Within r2SCAN, Nb6Sn5 (space group Immm) is found to have a volume of the conventional unit cell (Z = 4) of 885.3 Å³.
Within MACE-MPA-0 (machine-learned potential), Li₂CO₃ (space group C2/m, #12) is found to have a volume of the conventional unit cell (24 atoms) of 228.3 Å³.
Within r2SCAN+rVV10, BiSBr (space group Pnma) is found to have a volume of the conventional unit cell of 339.5 Å³ and a number of formula units Z of 4.
SrCuIn5 (space group P4/nmm) was studied in r2SCAN, where its volume of the conventional unit cell equals 366.8 Å³, its number of atoms in the cell equals 14 and its volume per atom equals 26.20 Å³.